Simulation summary

Compound; Space group; Case; Theory; DOS within ~0.2 eV of E_F [states/eV per atom]
WTiSi2; Pmn21; -; DFT (LDA); 0.479
orthorhombic TaV2Si6; C222, orthorhombic; under an applied pressure of 2.5 GPa; SCAN; 0.447